At the r2SCAN level, Sc3Pd2In3 (P-62m, #189) shows an ε_1 at 633 nm of -5.2 and an imaginary part of the dielectric constant at a wavelength of 633 nm of 18.
According to r2SCAN, ScAu2Al2 (I4/mmm, #139) has an ε_1 at 633 nm of -1.9 and an imaginary part of the dielectric constant at a wavelength of 633 nm of 18.